r2SCAN+rVV10 with HSE06 band edges predicts that Fm-3m Cs2PtCl6(100) on Cmcm InPO4(011) has a valence offset (film less substrate) of 1.55 eV and a conduction offset (film less substrate) of 0.18 eV.
r2SCAN gives CaTiPt2Ga2 (#164) an elastic constant (C11) of 221 GPa, an elastic constant (C12) of 128 GPa, an elastic constant (C13) of 48.1 GPa, an elastic constant (C33) of 105 GPa, an elastic constant (C44) of 26.0 GPa and an elastic constant (C14) of 4.4 GPa.
r2SCAN+U gives ilmenite-type MgMnO3 a hole mass (in the ab plane) of 3.0 m_e and a hole mass (along c) of 5.8 m_e.
r2SCAN+U shifted to the HSE06 gap gives V2O3(OH)3 (P-1) a computed onset above band gap of 0.09 eV and an onset of direct absorption at 10 per μm of 1.81 eV.
r2SCAN gives substitutional lanthanum on the calcium site adjacent to substitutional oxygen on the fluorine site in cubic CaF2 a transition level above valence band (+1/0) of 1.88 eV.
r2SCAN gives Mg2Pt9Zn (#123) a permittivity at 633 nm (ε1) of -7.3 and a permittivity at 633 nm (ε2) of 24.
r2SCAN gives NiZn6 (Cmcm) a bulk modulus of 100 GPa.
r2SCAN shifted to the HSE06 gap predicts that CaAlAtO6 (#163) has a refractive index at long wavelengths of 1.97, an electronic permittivity of 3.87, a refractive index at 589 nm of 2.05, a birefringence at long wavelengths of 0.155, a birefringence at 589 nm of 0.189 and a Abbe number of 14.
r2SCAN+rVV10 gives GeSiSe3 (#12) a bulk modulus of 25 GPa.
HSE06 predicts that BaZn2GeAl (#107) has a computed band gap of 0.00 eV.
r2SCAN predicts that ScHfPt4Si2 (#38) has an elastic Debye temperature of 332.2 K.
r2SCAN+rVV10 gives the Pt(111)/TiO2-ended cubic perovskite-structured SrTiO3(001) interface (remark: this method failed a lab check: a work of adhesion's change between two substrates) a work of separation of 1.27 J/m², a work of adhesion (at most twice the metal's surface energy) of 1.27 J/m² and a contact angle of 113 degrees.